Computed values

- PdScO₂ in R-3m, #166: r²SCAN volume of the conventional unit cell (hexagonal axes, 12 atoms) 156.7 Å³
- Ti₂HfC₃ in Immm, #71: HISS unit cell volume 129.4 Å³, number of formula units Z 2
- TiAl3 in Fmmm: PBEsol unit-cell volume 249.2 Å³, number of atoms in the cell 16, volume per atom 15.57 Å³
- GaAl₄As₃Sb₂ in I-4m2, #119: HSE06 volume of the unit cell 508.0 Å³, number of atoms in the cell 20, volume per atom 25.40 Å³
- InSbTe₃ in P-1, #2: vdW-DF-cx volume of the unit cell 314.1 Å³, number of atoms in the cell 10
- LuPaPt2 in Pmmn: r²SCAN unit cell volume (Z = 2) 173.4 Å³
- MgAl2Ge2 in P-3m1: r²SCAN unit cell volume 98.40 Å³, number of formula units Z 1
- Pb₇ZnI₁₆ in C2/m, #12: rev-vdW-DF2 volume of the unit cell (48 atoms) 1990 Å³, volume per atom 41.46 Å³
- Sr8NiPd2 in C2/m: r2SCAN+rVV10 volume of the conventional unit cell 902.9 Å³, number of formula units Z 2
- beta1-NiZn: PBE cell volume 24.21 Å³, number of formula units Z 1
- Zr₄FeNiAs₂ in Pm, #6: r²SCAN cell volume 141.5 Å³, number of atoms in the cell 8, volume per atom 17.69 Å³
- MnCuIn₂ in P4/mmm, #123: HSE06 (remark: doubtful: it relaxed to a cell whose proportions differ from the given one's by over 8%) cell volume 74.98 Å³, number of formula units Z 1